{"compound": "ZnHf2S4", "space_group": "P-4m2", "method": "r²SCAN", "ρ_calc [g/cc]": 6.50, "energy relative to competing phases [meV atom⁻¹]": 51, "cohesive energy Ec [eV atom⁻¹]": 5.21, "density of states at the Fermi level [per eV per atom]": 0.45}